[r2SCAN+rVV10] ScTeSe (Cmcm): shear modulus = 13.8 GPa, Young's modulus = 37.9 GPa, Poisson ratio = 0.37, density = 5.26 g/cm³, hydrostatic bulk modulus = 48.5 GPa, universal anisotropy index = 48
[DFT-r2SCAN] Cr3Pd2 (C2/m, No. 12): cohesive energy = 3.76 eV/atom, density = 8.48 g/cm³
[rVV10] CuSiO3 (copper metasilicate) (Pmma, No. 51), uniaxial strain ε = -3% along [010] (remark: not the ground state): lowest optical phonon at the zone centre (negative if imaginary) = 50.95 cm⁻¹
[r2SCAN with HSE06 band edges] Be2SnSiAs4 (I-4), Al on Si's site, in the growth that favours it most: formation energy with Fermi level in mid gap = -0.18 eV
[DFT-r2SCAN] IrNbRhZn (F-43m, No. 216): interband ε2 (3 eV) = 33, interband ε2 (5 eV) = 12
[DFT-PBEsol] AlHfO6Sr2 (Fm-3m, No. 225): volume = 12.2 Å³/atom
[r2SCAN+rVV10] FPtSe2 (P-1, No. 2), T = 300 K: cubic forces at classical thermal displacements percent of harmonic = 16, four phonon percent of heat carrying phonons scattering = 16, tunnelling percent of conductivity = 3
[DFT-r2SCAN] ordered Sr2Mg0.5Zn0.5 (P4/mmm, No. 123), (001)-oriented surface, terminated by Sr over Mg: work function = 2.68 eV
[DFT-HSE06] Bi7PdS48Sb24 (P1, No. 1): theoretical band gap = 1.16 eV
[DFT-r2SCAN] KMnN2 (Cmce, No. 64): theoretical band gap = 0.00 eV
[DFT-r2SCAN] CdRu3 (P-3m1, No. 164): density = 11.56 g/cm³, cohesive energy = 4.87 eV/atom, states at Fermi level = 0.714 per eV per atom
[r2SCAN+rVV10] non-crystalline Te69As20Sb11 (remark: a learned potential made the glass): harmonic heat capacity (500 K) = 0.212 J/(g K), harmonic heat capacity (600 K) = 0.213 J/(g K)
[DFT-HSE06] Ca2LaO6Ta (R-3, No. 148), neutral La on the Ca site, 30 atoms per supercell: mean outward shift of the defect site's first shell of neighbours = 0.035 Å, largest shift of a host atom = 0.312 Å
[HSE06 with spin–orbit coupling] C2H6BiN9OS (P-1, No. 2), CB electrons: Seebeck coefficient at 300 K (doping 1e+18 per cm³) = -690 μV/K, Seebeck coefficient at 300 K (doping 1e+19 per cm³) = -492 μV/K, Seebeck coefficient at 300 K (doping 1e+20 per cm³) = -292 μV/K, Seebeck coefficient at 300 K (doping 1e+21 per cm³) = -87 μV/K
[DFT-PBEsol] CsNaMg2As2 (P4mm) (remark: doubtful): mean electronic relative permittivity = 7.580, long-wavelength refractive index (mean over directions) = 2.753
[DFT-r2SCAN] Cu2O14Sr9Zn4 (C2/m, No. 12), (20-1)-oriented surface, terminated by O over O and Sr: outer atoms move out from slab middle (O) = -0.41 Å